When Al2SrSi2 (P-3m1) is calculated with PBEsol+D3(BJ), the density of states within about 0.4 eV of the Fermi level is 0.156 states/eV per atom. When ordered Co3As0.5P0.5 (C2) (-1.5% equibiaxial strain in (010)) is calculated with PBEsol, the density of states within about 0.4 eV of the Fermi level is 1.105 states/eV per atom, the spin polarisation near the Fermi level is -48.41 %, the largest spin moment on one atom is 1.331 μB, the energy relative to the unstrained cell is 4.572 meV/atom and the mean in-plane stress, positive in tension is -4.600 GPa. When Mg substituting for Au (2-fold site) in Au2PbP2 (Cmcm) (1 in 12) is calculated with PBEsol, the density of states within about 0.4 eV of the Fermi level is 0.310 states/eV per atom. When IrCu3 (Pm-3m) is calculated with PBEsol, the density of states within about 0.4 eV of the Fermi level is 0.746 states/eV per atom, the shear modulus (Hill average) is 66.18 GPa, the Young's modulus (Hill average) is 180.2 GPa, the highest zone-centre vibration of the computed cell is 249.9 cm⁻¹, the energy of mixing from Ir and Cu in the Fm-3m structure is 128.0 meV/atom and the Poisson's ratio (Hill average) is 0.361. When Cu3Au-type PdCu3 is calculated with LAK, the density of states within about 0.4 eV of the Fermi level is 0.314 states/eV per atom. We ran RPBE on Pd2SrGe2 (I4/mmm) and found that its density of states within about 0.4 eV of the Fermi level is 0.543 states/eV per atom. We ran PBEsol on neutral antisite Si on the Ti sublattice (Si_Ti) (next to 3 Ge and 7 Si) in ordered TiGe0.5Si1.5 (C2) (36 atoms/cell) and found that its density of states within about 0.4 eV of the Fermi level is 0.395 states/eV per atom. We ran PBEsol on Y2SeS (P4/mmm) and found that its density of states within about 0.4 eV of the Fermi level is 0.438 states/eV per atom, its shear modulus (Hill average) is 40.45 GPa, its Young's modulus (Hill average) is 106.3 GPa, its highest zone-centre vibration of the computed cell is 263.4 cm⁻¹, its energy of mixing from YS and YSe in the Fm-3m structure is 24.91 meV/atom and its Poisson's ratio (Hill average) is 0.314. When PdNiSc2 (Fm-3m) is calculated with LDA, the density of states within about 0.4 eV of the Fermi level is 0.697 states/eV per atom and the energy of mixing from ScNi and ScPd in the Pm-3m structure is 20.35 meV/atom. We ran PBE on IrRu (P4/mmm) and found that its density of states within about 0.4 eV of the Fermi level is 0.972 states/eV per atom and its energy of mixing from Ir and Ru in the Fm-3m structure is -92.23 meV/atom. We ran AM05 on rock-salt TaC (Fm-3m) and found that its density of states within about 0.4 eV of the Fermi level is 0.306 states/eV per atom. We ran vdW-DF-C09 on the (11-20) surface of nickeline (NiAs) (P63/mmc) (7.2 Å film) and found that its density of states within about 0.4 eV of the Fermi level is 0.631 states/eV per atom.